Compound & Symmetry & System & experiment & Functional & Remark & Result \\
\hline
CdZnAs4 & P21/c & - & - & the study of doping limits (r2SCAN, against HSE06's band edges) & - & p-type pinning energy relative to the VBM -0.53 eV \\
LiRu & P-6m2 & - & - & r²SCAN & - & DOS near E_F (about ±0.2 eV) 0.812 states/eV per atom; Fermi-surface average of v_F 5.517 10⁵ m/s; intraband plasma frequency ω_p (isotropic average) 8.058 eV; free-carrier plasma energy in the ab plane 9.860 eV; ħω_p,c 0.583 eV; direction-averaged ρλ 5.489 10⁻¹⁶ Ω m² \\
LaYNi2P2(0001) surface & P-3m1 & terminated by half a layer of La, with NiP beneath & - & r²SCAN & - & azimuthally averaged tensile surface stress 0.9 N/m \\
tetragonal SnO2 (100)/orthorhombic BaMgF4 (010) interface & - & - & - & r2SCAN+rVV10 with HSE06 band edges & - & valence band offset E_v(SnO2) − E_v(BaMgF4) 1.92 eV; conduction band offset E_c(SnO2) − E_c(BaMgF4) -4.70 eV \\
3R-silver aluminate & - & -2.4% uniaxial strain along [1-100], other dimensions held & - & PBEsol & - & ΔE vs. the undeformed cell 6.478 meV atom⁻¹; uniaxial stress σ (positive in tension) -7.799 GPa \\
Ti2InC MAX phase & - & hole carriers & - & HSE06 + SOC & - & largest ratio of power factor to scattering time at 600 K 4.9 ×10¹⁰ W/(m K² s); largest ratio of power factor to scattering time at 900 K 9.3 ×10¹⁰ W/(m K² s) \\
CaPtP & I41md & - & - & r²SCAN & - & partial DOS of Ca 3d states at E_F per eV and Ca atom 0.16; partial DOS of Pt 5d states at E_F per eV and Pt atom 0.27; partial DOS of P 3p states at E_F per eV and P atom 0.38 \\
calcium bismuthide (Ca3Bi2) & R-3 & - & Ca3Bi2 (phase not stated): formation enthalpy = -528 kJ/mol & PET-OMat-S (machine-learned potential) & - & heat of formation -0.8 eV per atom \\
Na2HgMnCl6 & R3 & spins ferromagnetic & - & M08-SO & - & calculated electronic band gap 5.4 eV \\
Sc3MnCo8 & R3m & - & - & r²SCAN & - & avg. Bader vol. (Sc) 10.5 Å³; avg. Bader vol. (Mn) 13.4 Å³; avg. Bader vol. (Co) 14.4 Å³ \\
Ca2AgAl7 & P-4m2 & on the lattice of La2AgAl7 & - & PBEsol & - & 300 K lattice-scattering resistivity in the basal plane 12.95 μΩ·cm; ρ_c (phonon-limited, 300 K) 62.20 μΩ·cm; λ_e-ph 0.263; electronic mean free path at T = 300 K 12.26 nm \\
cubic GaP (100)/tetragonal TmOI (001) interface & - & - & - & r2SCAN+rVV10 with HSE06 band edges & 4f levels left out & valence band offset E_v(GaP) − E_v(TmOI) 1.78 eV; conduction band offset E_c(GaP) − E_c(TmOI) -0.0197 eV \\
Na3PaTi2S6 & C2/m & - & - & r2SCAN shifted to the HSE06 gap & - & n_∞ 3.01; high-frequency dielectric constant ε_∞ 9.08; refractive index at 589 nm 2.60; long-wavelength refractive-index anisotropy 0.962; Δn(589 nm) 1.349; direct optical absorption onset E_onset at 1 μm⁻¹ 1.32 eV \\
Ti2VO6 & Pnnm & - & - & r2SCAN+U & without LO-TO splitting & highest-frequency Γ mode without LO–TO splitting 822 cm^-1 \\
Ra2Ag5CmS6 & C2/m & - & - & r²SCAN & - & CBM effective mass 0.35 m₀ \\
BiUTe & P4/nmm & - & - & r2SCAN+rVV10 & - & partial DOS of Bi 6s states at E_F per eV and Bi atom 0.031; partial DOS of Bi 6p states at E_F per eV and Bi atom 0.24; partial DOS of U 6d states at E_F per eV and U atom 0.097; partial DOS of U 5f states at E_F per eV and U atom 1.24; partial DOS of Te 5s states at E_F per eV and Te atom 0.001; partial DOS of Te 5p states at E_F per eV and Te atom 0.053 \\
spinel magnesium orthogermanate & - & negative charge carriers (e⁻) & - & HSE06 + SOC & - & Seebeck coefficient (1e+18 cm⁻³ doping, 300 K) -357 μV/K; Seebeck coefficient (1e+19 cm⁻³ doping, 300 K) -171 μV/K; Seebeck coefficient (1e+20 cm⁻³ doping, 300 K) -49 μV/K \\
Si2N2O & Cmc21 & - & - & PBEsol & - & lowest optical-branch frequency at the BZ center (negative for an imaginary mode) 177.9 cm^-1; average κ_L at 300 K 76.66 W m-1 K-1; isotropic average of the lattice thermal conductivity tensor at 300 K in the absence of isotopic disorder 77.81 W m-1 K-1 \\
carbon diselenide (CSe2) & P63/mmc & - & - & r2SCAN+rVV10 & - & DOS near E_F (about ±0.2 eV) 0.588 states/eV per atom; structural energy difference relative to the Cmce form 988.3 meV atom⁻¹ \\
CuPSe4 & C2/c & - & - & r2SCAN and r2SCAN+rVV10 & - & maximum polar LO phonon wavenumber 492 cm^-1 \\
melt-quenched amorphous In–As–S (15 at.% In, 27 at.% As and 58 at.% S) & - & - & - & r2SCAN+rVV10 & a learned potential made the glass; this method failed its lab check; its conductivities tend to be low & Allen–Feldman κ at 100 K 0.171 W m-1 K-1; Allen–Feldman κ at 150 K 0.194 W m-1 K-1; Allen–Feldman κ at 200 K 0.205 W m-1 K-1; Allen–Feldman κ at 250 K 0.212 W m-1 K-1; Allen–Feldman κ at 400 K 0.220 W m-1 K-1; Allen–Feldman κ at 500 K 0.222 W m-1 K-1 \\
RbLiSeCl6 & P312 & - & - & r2SCAN+rVV10 & - & Se–Cl nearest-neighbor distance 2.42 Å; Li–Cl nearest-neighbor distance 2.52 Å; Rb–Cl nearest-neighbor distance 3.23 Å \\
Ca2MnZn3Ge4 & P-4m2 & - & - & r²SCAN & - & electric field gradient V_zz at Ca 0.78 ×10²¹ V/m²; (V_xx − V_yy)/V_zz at the Ca site 0.81; absolute value of eQV_zz/h at the calcium nucleus 0.766 MHz; highest nuclear quadrupole resonance frequency of calcium 0.153 MHz; electric field gradient V_zz at Mn -2.44 ×10²¹ V/m²; (V_xx − V_yy)/V_zz at the Mn site 0.00 \\
potassium lutetium sulfide (KLuS2) & R-3m & negative charge carriers (e⁻) & - & r2SCAN + SOC & - & Seebeck coefficient (1e+18 cm⁻³ doping, 900 K) -680 μV/K; Seebeck coefficient (1e+19 cm⁻³ doping, 900 K) -482 μV/K; Seebeck coefficient (1e+20 cm⁻³ doping, 900 K) -288 μV/K; Seebeck coefficient (1e+21 cm⁻³ doping, 900 K) -118 μV/K \\
Cu2HgSiTeS3 & Cm & - & - & r²SCAN & - & one-dimensional rms displacement of Cu atoms at 298 K 0.140 Å; one-dimensional rms displacement of Hg atoms at 298 K 0.166 Å; one-dimensional rms displacement of Te atoms at 298 K 0.108 Å; one-dimensional rms displacement of S atoms at 298 K 0.110 Å \\
Ac2AgOsO8 & P-1 & - & - & r²SCAN & - & partial DOS of Ag 4d states at E_F per eV and Ag atom 0.36; partial DOS of Ac 6d states at E_F per eV and Ac atom 0.031; partial DOS of Ac 5f states at E_F per eV and Ac atom 0.016; partial DOS of Os 5d states at E_F per eV and Os atom 0.45; partial DOS of O 2p states at E_F per eV and O atom 0.16 \\
aktashite (Cu6Hg3As4S12) & - & La-on-Hg substitution & - & r2SCAN with HSE06 band edges & - & (-1/+1) charge transition level above the VBM 1.01 eV; (-1/+1) charge transition level below the CBM 0.24 eV \\
AgPdO2 & Pmmm & - & - & r²SCAN & - & plasma energy ħω_p 3.17 eV; square root of the mean-square Fermi velocity 3.76 ×10⁵ m/s; ρλ 18.7 ×10⁻¹⁶ Ω m²; lowest plasma frequency ω_p 1.78 eV; max. plasma freq. 4.20 eV; ρλ along the most favorable axis 10.5 ×10⁻¹⁶ Ω m² \\
PtZnSn & F-43m & 119Sn Mössbauer spectrum & - & r²SCAN & - & Sn Mössbauer shift δ (w.r.t. CaSnO3 or SnO2) 1.69 mm/s; quadrupole splitting (QS) at the Sn site 0.00 mm/s \\
C26H42Si2 & P-1 & - & - & r2SCAN+rVV10 & - & average Si Bader charge 2.89 e; average H Bader charge 0.00 e \\
CuCr5Se8 & F-43m & - & - & r²SCAN & - & Cu–Se nearest-neighbor distance 2.41 Å; Cr–Se nearest-neighbor distance 2.44 Å \\
Mg3Si9B36C & R3m & - & - & r²SCAN & - & average Mg Bader charge 1.72 e; average Si Bader charge 1.11 e; average B Bader charge -0.35 e; average C Bader charge -2.51 e \\